Ba5Bi2O9(O2) (C2)
functional: r²SCAN
unit cell volume (72 atoms): 1244 Å³

NaAgF2 (sodium silver fluoride) (#51)
functional: r²SCAN
unit cell volume (Z = 2): 110.1 Å³

CsAlH2 (cesium aluminum hydride) (#63)
functional: r²SCAN
volume of the conventional unit cell: 382.4 Å³
number of formula units Z: 4

Bi1 O3 Sb1 (#76)
functional: r²SCAN
cell volume V (20 atoms): 321.4 Å³

intermetallic PtNi7 (#187)
functional: LDA
volume of the conventional unit cell: 86.05 Å³
number of atoms in the cell: 8
volume per atom: 10.76 Å³

In3AlP3As (P3m1)
functional: r²SCAN
conventional cell volume (8 atoms): 199.9 Å³

ScNbO4 (P-4m2)
functional: PBEsol
unit cell volume: 62.44 Å³
number of atoms in the cell: 6

intermetallic PtCu2 (#11)
functional: MACE-MPA-0 (machine-learned potential)
unit cell volume (Z = 2): 80.23 Å³

rock-salt KS
functional: PBEsol
conventional cell volume: 252.1 Å³
number of atoms in the cell: 8

intermetallic FePt2Mn (#47)
functional: PET-OMat-S (machine-learned potential)
unit cell volume (Z = 1): 51.92 Å³

AlB2-type YB2 (P6/mmm)
functional: r²SCAN
conventional cell volume (3 atoms): 36.42 Å³

Ge1 Sc2 Se2 Te2 (#119)
functional: r²SCAN
cell volume V (14 atoms): 372.5 Å³